DFT results

Y2Cl3 (C2/m) (300 K) was studied in r2SCAN+rVV10, where its lattice thermal conductivity (κl) along [100] equals 2.3 W m-1 K-1, its lattice thermal conductivity along [010] equals 6.3 W m-1 K-1 and its κL along c equals 2.6 W m-1 K-1.
Within DFT (r2SCAN), CrFePt6 (P4/mmm) is found to have a net spin moment of 0.0 μB per atom.
Sr4InP (C2/c) was studied in DFT (r2SCAN), where its rigidity modulus equals 10.2 GPa, its Young's modulus equals 26.5 GPa, its ν equals 0.30, its D_calc equals 3.61 g/cm³, its hydrostatic bulk modulus equals 21.7 GPa and its universal anisotropic index equals 4.1.
Within DFT (r2SCAN), Zn8S5Se2Te (P3m1) is found to have an onset of the high-absorption region (α ≥ 10/μm) of 3.534 eV, a power reflection coefficient at 589 nm of 20.75 %, a refractive index n (λ = 589 nm) of 2.673, an extinction coefficient k at 589 nm of 0.028, a refractive index n (λ = 193 nm) of 2.398 and an extinction coefficient k at 193 nm of 2.273.
Mg2IrSi2 (C2/m) was studied in DFT (r2SCAN), where its Ir 5d electron count per atom (filled states) equals 8.3, its EF-referenced center of mass of the occupied Ir 5d partial DOS equals -3.61 eV, its Si 3p electron count per atom (filled states) equals 3.4 and its EF-referenced center of mass of the occupied Si 3p partial DOS equals -3.86 eV.
Within DFT (PBEsol), RbLiCdF6 (P312) (remark: doubtful: a missing or small moment may come from starting with too little spin, or none) is found to have a density of states within about 0.2 eV of the Fermi energy of 1.106 states/eV per atom.
Ca2SnGeAs4 (I-4) was studied in DFT (r2SCAN), where its calculated lowest direct bandgap equals 1.248 eV.
Within DFT (r2SCAN), LaRhCuGa2 (P4/nmm) is found to have a V/N of 18 A^3/atom.
Within DFT (r2SCAN), LaNi5B2 (Immm) is found to have an imaginary part of the interband dielectric function at 0.5 eV of 53, an imaginary part of the interband dielectric function at 0.75 eV of 38, an imaginary part of the interband dielectric function at 1 eV of 38, an imaginary part of the interband dielectric function at 1.25 eV of 41, an imaginary part of the interband dielectric function at 1.5 eV of 37 and an imaginary part of the interband dielectric function at 2 eV of 24.
SnGeS2Se2 (Cm) was studied in PET-MAD-S 1.6+D3(BJ) (machine-learned potential), where its min. optical phonon freq. at Γ (imag. as negative) equals 75.70 cm⁻¹.
Within hybrid DFT (HSE06), Ge substituting for Nb in cubic perovskite BaNbO3 (1-in-8 replacement) (remark: doubtful) is found to have a density of states within about 0.4 eV of the Fermi energy of 0.218 states/eV per atom.
Within DFT (r2SCAN), the (11-1) surface of Li2Ca2NdYF12 (C2) is found to have a γ_surf of 0.6 J/m².
HfNb2Zn (P4/mmm) was studied in DFT (r2SCAN), where its Hf-5d N(EF) per eV per Hf atom equals 0.78, its Nb-4d N(EF) per eV per Nb atom equals 0.83 and its Zn-3d N(EF) per eV per Zn atom equals 0.017.
MgNi4P2(11-20) (R-3m) (3.8 Å thick film) was studied in r2SCAN+rVV10, where its work function Φ equals 4.4 eV.
Within DFT (r2SCAN), LiAg5F8 (C2) is found to have a hole effective mass at 18 degrees from the crystallographic c direction of 4.5 mₑ, a hole effective mass along b of 5.7 mₑ and a hole effective mass at 18 degrees from the direction perpendicular to the bc plane of 11 mₑ.
AgHg2InS4 (I-42m) was studied in r2SCAN+rVV10, where its E_f equals -0.4 eV/atom.
Na2PbGeTe2Se2 (Fmm2) was studied in DFT (r2SCAN), where its E_f equals -0.7 eV/atom.
Mg2Pt3O8 (C2/m) was studied in r2SCAN + SOC, where its thermoelectric power of the undoped crystal at 900 K with density-of-states scattering equals -260 uV/K.
NbBe12(110) (I4/mmm) (outermost layer a half-occupied layer of Be, subsurface 2 Be and 2 Be) was studied in DFT (r2SCAN), where its work function Φ equals 4.9 eV.
Within DFT (r2SCAN), Ti3Pd2Al3 (Immm) is found to have an imaginary part of the interband dielectric function at 0.5 eV of 66, an imaginary part of the interband dielectric function at 0.75 eV of 51, an imaginary part of the interband dielectric function at 1 eV of 38, an imaginary part of the interband dielectric function at 1.25 eV of 31, an imaginary part of the interband dielectric function at 1.5 eV of 30 and an imaginary part of the interband dielectric function at 2 eV of 22.
Zn3HgS3Te (Pmm2) (fixed Cd3HgS3Te cell) was studied in DFT (PBEsol), where its min. optical phonon freq. at Γ (imag. as negative) equals 22.20 cm⁻¹.
A statistically disordered mixed crystal of Co0.746Al0.254 (Fm-3m) was studied in DFT (r2SCAN), where its V/N equals 12 A^3/atom.
Within DFT (r2SCAN), LaNiRhSb2 (P4/nmm) is found to have an E_f of -0.8 eV/atom.
epsilon-In2S3 was studied in DFT (r2SCAN), where its Fröhlich α (electrons) equals 0.464, its electron-polaron binding energy Eb equals 17 meV, its electron polaron mass equals 0.11 mₑ, its Fröhlich coupling constant α for holes equals 1.34, its E_bind of the hole polaron equals 48 meV and its polaron mass for holes equals 1.0 mₑ.